DFT results

rhombohedral LiSbO3 (No. 148)
functional: GGA-PBEsol
unit-cell volume (hexagonal axes, Z = 6): 341.6 Å³
volume per atom: 11.39 Å³

tetragonal Ti2VCN2 (No. 139)
functional: PET-OMat-S (machine-learned potential)
volume of the unit cell: 113.8 Å³
number of formula units Z: 2

monoclinic PdCrAsO4 (No. 15)
functional: PBE+U
cell volume (Z = 8): 951.4 Å³

L10 PtFe
functional: MEAM (force field)
remark: not the ground state
unit cell volume: 26.68 Å³
number of atoms in the cell: 2

rhombohedral V2Se3SH2 (No. 160)
functional: rev-vdW-DF2
unit cell volume (hexagonal axes): 697.6 Å³
number of atoms in the cell: 48
volume per atom: 14.53 Å³

1T-HfS2 (P-3m1)
functional: CHGNet 0.3.0+D3(BJ) (machine-learned potential)
volume of the unit cell: 65.54 Å³
number of formula units Z: 1

tetragonal NbP (No. 109)
functional: r²SCAN+rVV10
unit cell volume (Z = 4): 126.9 Å³

WMnGaC (P-6m2)
functional: GGA-PBEsol
unit-cell volume: 95.66 Å³
number of formula units Z: 2